## cubic Zn4P6N12Te [I-43m]
r2SCAN results
me* (DOS): 2.4 m0
effective conduction band density of states (300 K): 9.1e+19 cm^-3
gap to the next-higher conduction band: 0.00 eV
hole effective mass mp*: 3.5 m0
hole density-of-states effective mass: 17 m0
effective density of states for holes at T = 300 K: 1.7e+21 cm^-3

## rhombohedral UAc2KS6 [R3]
r2SCAN+rVV10 results
me* (DOS): 8.7 m0
effective conduction band density of states (300 K): 6.5e+20 cm^-3
energy of the next same-spin conduction band above the lowest conduction band: 0.01 eV
E_CBM(opposite spin) − E_CBM: 0.46 eV
hole density-of-states effective mass: 24 m0
effective density of states for holes at T = 300 K: 3e+21 cm^-3